Simulation summary

r2SCAN+rVV10 run on amorphous Si92P8 oxide (remark: a learned potential made the glass) finished: Cahill-Pohl minimum thermal conductivity at 300 K = 0.98 W/(m K), Cahill-Pohl minimum thermal conductivity at high temperature = 1.1 W/(m K), longitudinal speed of sound = 5.53 km/s, transverse speed of sound = 3.34 km/s
r2SCAN+rVV10 run on amorphous Hf0.35Al0.31Si0.26Zr0.08O1.845 (remark: a learned potential made the glass) finished: Cahill-Pohl minimum thermal conductivity at 300 K = 1.0 W/(m K), Cahill-Pohl minimum thermal conductivity at high temperature = 1.2 W/(m K), longitudinal speed of sound = 5.31 km/s, transverse speed of sound = 2.92 km/s
r2SCAN+rVV10 run on amorphous Si-C-N-H (28 at.% C, 15 at.% N and 6 at.% H, balance Si, mass density 2.191 g cm⁻³) (remark: a learned potential made the glass) finished: Cahill-Pohl minimum thermal conductivity at 300 K = 1.3 W/(m K), Cahill-Pohl minimum thermal conductivity at high temperature = 1.7 W/(m K), longitudinal speed of sound = 8.02 km/s, transverse speed of sound = 5.19 km/s
r2SCAN+rVV10 run on amorphous Ta76La24 oxide (remark: a learned potential made the glass) finished: Cahill-Pohl minimum thermal conductivity at 300 K = 0.73 W/(m K), Cahill-Pohl minimum thermal conductivity at high temperature = 0.78 W/(m K), longitudinal speed of sound = 3.99 km/s, transverse speed of sound = 2.12 km/s
r2SCAN+rVV10 run on amorphous In0.73Si0.14W0.13O1.765 (remark: a learned potential made the glass) finished: Cahill-Pohl minimum thermal conductivity at 300 K = 0.86 W/(m K), Cahill-Pohl minimum thermal conductivity at high temperature = 0.95 W/(m K), longitudinal speed of sound = 4.69 km/s, transverse speed of sound = 2.40 km/s
r2SCAN+rVV10 run on amorphous Ag0.19Ge0.2Te0.61 (remark: a learned potential made the glass; its conductivities tend to be high) finished: Cahill-Pohl minimum thermal conductivity at 300 K = 0.30 W/(m K), Cahill-Pohl minimum thermal conductivity at high temperature = 0.31 W/(m K), longitudinal speed of sound = 2.61 km/s, transverse speed of sound = 1.36 km/s
r2SCAN+rVV10 run on amorphous Hf65Pb25Si10 oxide (remark: a learned potential made the glass) finished: Cahill-Pohl minimum thermal conductivity at 300 K = 0.73 W/(m K), Cahill-Pohl minimum thermal conductivity at high temperature = 0.78 W/(m K), longitudinal speed of sound = 3.95 km/s, transverse speed of sound = 2.13 km/s
r2SCAN+rVV10 run on amorphous Ge0.35Sb0.21Se0.44 (remark: a learned potential made the glass; its conductivities tend to be high) finished: Cahill-Pohl minimum thermal conductivity at 300 K = 0.33 W/(m K), Cahill-Pohl minimum thermal conductivity at high temperature = 0.33 W/(m K), longitudinal speed of sound = 2.67 km/s, transverse speed of sound = 1.46 km/s
r2SCAN+rVV10 run on amorphous Ga0.23Te0.77 (remark: a learned potential made the glass; its conductivities tend to be high) finished: Cahill-Pohl minimum thermal conductivity at 300 K = 0.25 W/(m K), Cahill-Pohl minimum thermal conductivity at high temperature = 0.25 W/(m K), longitudinal speed of sound = 2.28 km/s, transverse speed of sound = 1.27 km/s
r2SCAN+rVV10 run on amorphous Ag0.17As0.33S0.5 (remark: a learned potential made the glass; its conductivities tend to be high) finished: Cahill-Pohl minimum thermal conductivity at 300 K = 0.41 W/(m K), Cahill-Pohl minimum thermal conductivity at high temperature = 0.43 W/(m K), longitudinal speed of sound = 3.03 km/s, transverse speed of sound = 1.58 km/s